First-principles data

* Cd$_2$GeP$_4$ (Pnma, orthorhombic), hydrogen interstitial defect: r2SCAN with HSE06 band edges trap level E$_t$ − E$_v$ (+/−) 0.98 eV, trap depth E$_c$ − E$_t$ (+/−) 0.29 eV
* Cd$_8$Te$_7$Se (F$\bar{4}$3m, cubic), tellurium-site vacancy, on the 4a site, fractional coordinates 0, 0, 0: HSE06 (remark: further charges may be stable) trap level E$_t$ − E$_v$ (2+/0) 0.99 eV, trap depth E$_c$ − E$_t$ (2+/0) 0.41 eV
* YInF6 (Fm-3m), F vacancy: HSE06 trap level E$_t$ − E$_v$ (+/0) 6.03 eV, trap depth E$_c$ − E$_t$ (+/0) 2.27 eV, trap level E$_t$ − E$_v$ (0/−) 6.33 eV, trap depth E$_c$ − E$_t$ (0/−) 1.96 eV
* RbTmO$_2$ (R$\bar{3}$m, rhombohedral), vanadium-on-thulium substitution: DD-RSH-CAM (remark: 4f levels left out) trap level E$_t$ − E$_v$ (2+/+) 1.68 eV, trap depth E$_c$ − E$_t$ (2+/+) 5.12 eV, trap level E$_t$ − E$_v$ (0/−) 5.13 eV
* CdSbS$_2$Cl (Pnma, orthorhombic), antimony-site vacancy: r2SCAN with HSE06 band edges (remark: further charges may be stable) trap level E$_t$ − E$_v$ (3+/+) 0.35 eV, trap depth E$_c$ − E$_t$ (3+/+) 2.06 eV, trap level E$_t$ − E$_v$ (+/−) 1.08 eV, trap depth E$_c$ − E$_t$ (+/−) 1.33 eV, trap level E$_t$ − E$_v$ (−/3−) 1.08 eV, trap depth E$_c$ − E$_t$ (−/3−) 1.33 eV
* MgAl$_2$Se$_4$ (R$\bar{3}$m, rhombohedral), selenium-site vacancy, Wyckoff 6c, x = 0, y = 0, z = 0.3: HSE06 (remark: further charges may be stable) trap level E$_t$ − E$_v$ (2+/+) 0.78 eV, trap depth E$_c$ − E$_t$ (2+/+) 1.30 eV, trap level E$_t$ − E$_v$ (+/0) 0.78 eV, trap depth E$_c$ − E$_t$ (+/0) 1.30 eV
* antimonselite (antimony selenide), gallium-on-antimony substitution, Wyckoff 4c, x = 0.36, y = 0.25, z = 0.96: HSE06 (remark: further charges may be stable) trap level E$_t$ − E$_v$ (0/2−) 1.28 eV, trap depth E$_c$ − E$_t$ (0/2−) 0.17 eV
* orthorhombic antiperovskite Ca$_3$SiO (Pnma, orthorhombic), nitrogen-on-silicon substitution: r2SCAN with HSE06 band edges trap level E$_t$ − E$_v$ (+/0) 0.43 eV, trap depth E$_c$ − E$_t$ (+/0) 0.19 eV